[r2SCAN+rVV10] Sc2CI2 (space group P-3m1): electron effective mass for density of states calculations = 2.40 m0, electron effective mass in the lightest direction = 0.42 m0, largest principal value of the conduction-band effective mass tensor = 5.40 m0, splitting between the lowest and next conduction bands at the conduction band minimum = 2.92 eV, m*_DOS,h = 1.05 m0, effective hole mass mh* along the direction of smallest mass = 0.35 m0
[r²SCAN] K₂RhInH₆ (space group #225): electron effective mass for density of states calculations = 4.31 m0, electron effective mass in the lightest direction = 0.26 m0, largest principal value of the conduction-band effective mass tensor = 0.26 m0, splitting between the lowest and next conduction bands at the conduction band minimum = 1.10 eV, m*_DOS,h = 0.29 m0, effective hole mass mh* along the direction of smallest mass = 0.08 m0
[r²SCAN] InCl (space group #63): electron effective mass for density of states calculations = 0.50 m0, electron effective mass along the lightest direction (r2SCAN) = 0.19 m0, largest principal value of the conduction-band effective mass tensor = 0.40 m0, splitting between the lowest and next conduction bands at the conduction band minimum = 1.38 eV, m*_DOS,h = 0.73 m0, effective hole mass mh* along the direction of smallest mass = 0.21 m0
[r²SCAN] Tl₃Cu₃Ta₂S₈ (space group #5): electron effective mass for density of states calculations = 1.85 m0, electron effective mass in the lightest direction = 0.966 m0, largest principal value of the conduction-band effective mass tensor = 2.524 m0, splitting between the lowest and next conduction bands at the conduction band minimum = 0.02 eV, m*_DOS,h = 3.566 m0, effective hole mass mh* along the direction of smallest mass = 0.958 m0
[r2SCAN+rVV10] Mg₂NCl (space group #166): electron effective mass for density of states calculations = 0.27 m0, electron effective mass in the lightest direction = 0.22 m0, largest principal value of the conduction-band effective mass tensor = 0.31 m0, splitting between the lowest and next conduction bands at the conduction band minimum = 2.90 eV, m*_DOS,h = 4.91 m0, effective hole mass mh* along the direction of smallest mass = 1.21 m0
[r²SCAN] NaCdAs (space group #29): electron effective mass for density of states calculations = 0.11 m0, electron effective mass in the lightest direction = 0.09 m0, largest principal value of the conduction-band effective mass tensor = 0.14 m0, splitting between the lowest and next conduction bands at the conduction band minimum = 0.55 eV, m*_DOS,h = 0.74 m0, effective hole mass mh* along the direction of smallest mass = 0.30 m0
[r2SCAN+rVV10] HgAl₂S₄ (space group #82): electron effective mass for density of states calculations = 0.29 m0, electron effective mass in the lightest direction = 0.25 m0, largest principal value of the conduction-band effective mass tensor = 0.45 m0, splitting between the lowest and next conduction bands at the conduction band minimum = 1.40 eV, m*_DOS,h = 7.46 m0, effective hole mass mh* along the direction of smallest mass = 2.30 m0
[r2SCAN+rVV10] Na₄CuAuSb₂ (space group #58): electron effective mass for density of states calculations = 0.46 m0, electron effective mass in the lightest direction = 0.23 m0, largest principal value of the conduction-band effective mass tensor = 0.59 m0, splitting between the lowest and next conduction bands at the conduction band minimum = 0.05 eV, m*_DOS,h = 0.64 m0, effective hole mass mh* along the direction of smallest mass = 0.30 m0
[r²SCAN] Li₆AgBiO₆ (space group #166): electron effective mass for density of states calculations = 0.38 m0, electron effective mass in the lightest direction = 0.35 m0, largest principal value of the conduction-band effective mass tensor = 0.48 m0, splitting between the lowest and next conduction bands at the conduction band minimum = 3.06 eV, m*_DOS,h = 4.97 m0, effective hole mass mh* along the direction of smallest mass = 1.59 m0
[r2SCAN+U+rVV10] KMnCl₃ (space group #221): electron effective mass for density of states calculations = 1.89 m0, minimum interband spacing to the next-higher band over near-edge electron states = 0.15 eV, electron effective mass in the lightest direction = 0.94 m0, largest principal value of the conduction-band effective mass tensor = 0.94 m0, splitting between the lowest and next conduction bands at the conduction band minimum = 0.25 eV, m*_DOS,h = 12.75 m0
[r2SCAN+rVV10] RbIn₄Br₅ (space group #123): electron effective mass for density of states calculations = 0.31 m0, electron effective mass in the lightest direction = 0.29 m0, largest principal value of the conduction-band effective mass tensor = 0.38 m0, splitting between the lowest and next conduction bands at the conduction band minimum = 1.24 eV, m*_DOS,h = 1.00 m0, effective hole mass mh* along the direction of smallest mass = 0.41 m0
[r²SCAN] SrLuScO₄ (space group #36): electron effective mass for density of states calculations = 0.82 m0, electron effective mass in the lightest direction = 0.49 m0, largest principal value of the conduction-band effective mass tensor = 1.49 m0, splitting between the lowest and next conduction bands at the conduction band minimum = 0.49 eV, m*_DOS,h = 4.83 m0, effective hole mass mh* along the direction of smallest mass = 1.16 m0